First-principles data

## Sn6C5Ge (P3m1)
DFT (LDA) results
unit cell volume (12 atoms): 209.2 Å³

## γ-CuTi-type ZrAg
EAM (force field) results
remark: doubtful: it relaxed to a cell whose proportions differ from the given one's by over 8%
unit cell volume (4 atoms): 81.40 Å³

## Sr<sub>2</sub>IrGe (Amm2)
rev-vdW-DF2 results
unit-cell volume (Z = 2): 225.9 Å³

## AlYMg<sub>2</sub> (Fm-3m)
OFR2 results
unit cell volume (Z = 4): 342.4 Å³

## FeInIrS5 (C2/m)
r²SCAN+rVV10 results
unit cell volume: 639.7 Å³
number of formula units Z: 4

## Zr<sub>2</sub>TiPd<sub>2</sub>In<sub>3</sub> (Amm2)
DFT-PBEsol results
conventional cell volume (Z = 2): 306.6 Å³

## EuHfS3 (Pnma)
DFT-PBEsol results
cell volume V (Z = 4): 432.1 Å³
volume per atom: 21.61 Å³

## ScAuAg (P4/mmm)
DFT-PBEsol results
conventional cell volume: 107.3 Å³
number of formula units Z: 2

## β′-AuZn
PBE+D3 results
cell volume V: 31.72 Å³
number of formula units Z: 1

## HfWO<sub>4</sub> (P2<sub>1</sub>/c)
DFT-PBE results
unit cell volume: 145.8 Å³
number of formula units Z: 2

## Hf3BN (P21/m)
DFT-PBEsol results
unit cell volume: 141.6 Å³
number of atoms in the cell: 10

## LiCaRuGa<sub>3</sub> (R3m)
PET-OMat-S (machine-learned potential) results
conventional cell volume (hexagonal axes): 323.7 Å³
number of formula units Z: 3

## ScHf2B2N2 (R-3m)
optB86b-vdW results
volume of the unit cell (hexagonal axes, Z = 3): 226.2 Å³
volume per atom: 10.77 Å³

## Ni<sub>4</sub>Sn<sub>3</sub>Sb (C2/c)
SevenNet-l3i5 (machine-learned potential) results
cell volume V (Z = 4): 557.8 Å³

## B2 ScRu (Pm-3m)
DFT-PBE results
cell volume (2 atoms): 33.18 Å³

## AlSnAsO6 (P-31c)
DFT-r2SCAN results
conventional cell volume (Z = 2): 176.9 Å³

## Mg<sub>2</sub>Hf<sub>3</sub>Zr<sub>2</sub> (Cmmm)
DFT-r2SCAN results
cell volume V (14 atoms): 326.5 Å³

## Zr<sub>9</sub>S (Fddd)
DFT-r2SCAN results
cell volume V: 3549 Å³
number of atoms in the cell: 160

## NaH2P3O6F6 (C2/c)
r²SCAN+rVV10 results
unit cell volume: 1048 Å³
number of atoms in the cell: 72

## C<sub>20</sub>Sb<sub>3</sub>O<sub>2</sub>F<sub>5</sub> (P1)
r²SCAN+rVV10 results
unit cell volume: 398.7 Å³
number of atoms in the cell: 30

## La<sub>3</sub>LuAg<sub>4</sub>O<sub>4</sub> (I4mm)
DFT-HSE06 results
cell volume V: 496.1 Å³
number of formula units Z: 2
volume per atom: 20.67 Å³

## Sr<sub>2</sub>In<sub>3</sub>Ge (Cm)
DFT-r2SCAN results
volume of the conventional unit cell: 343.0 Å³
number of formula units Z: 2
volume per atom: 28.58 Å³

## In<sub>2</sub>GeS (I-42d)
DFT-r2SCAN results
unit cell volume (16 atoms): 444.9 Å³
volume per atom: 27.81 Å³

## CBi (P2)
r²SCAN+rVV10 results
unit cell volume: 1735 Å³
number of formula units Z: 40
volume per atom: 21.69 Å³